{"compound": "CdHg2Te3", "space_group": "Cmc21", "method": "PBEsol", "unit cell volume (24 atoms) [Å³]": 828.2}